Calculated properties

Mg2Pt9Sb [P4/mmm], neutral Mg monovacancy, 24-atom cell by SOGGA => electronic density of states near the Fermi level (within about 0.4 eV) 0.673 states/eV per atom
In3NAsSb [Cm], neutral N monovacancy, 36-atom cell by GGA-PBEsol => electronic density of states near the Fermi level (within about 0.4 eV) 0.198 states/eV per atom
Mo3NiB3 [Cmcm] by r²SCAN+rVV10 => electronic density of states near the Fermi level (within about 0.4 eV) 0.364 states/eV per atom
Ni12AlP3 [P4/mmm] by HSEsol => electronic density of states near the Fermi level (within about 0.4 eV) 0.377 states/eV per atom
Ag3AsO4 [P-43n], Ta substituting for As, 25% Ta by WC => electronic density of states near the Fermi level (within about 0.4 eV) 0.314 states/eV per atom
TaSi4C5 [P3m1], Bi substituting for Ta, 1 in 4 by optB88-vdW => electronic density of states near the Fermi level (within about 0.4 eV) 0.178 states/eV per atom
Li3Hf2ZrSe6 [P-31m] by AM05+SOC => electronic density of states near the Fermi level (within about 0.4 eV) 0.390 states/eV per atom
AgTlVF6 [F-43m], neutral Tl monovacancy, 36-atom cell by GGA-PBEsol => electronic density of states near the Fermi level (within about 0.4 eV) 0.481 states/eV per atom, spin polarization P close to the Fermi level 98.16 %, total spin magnetic moment of the cell 3 μ_B, maximum local spin moment 0.597 μ_B